DFT (r2SCAN) gives HfZrSi2 (space group P21/m) a lightness (L*) of 75, an a* value of 2, a colour coordinate b* of 5 and a C* of 6.
DFT (r2SCAN) predicts that Cd2 Ga1 Mg6 (space group P6̄2m) has a lightness (L*) of 93, an a* value of 0.00, a colour coordinate b* of -1 and a C* of 1.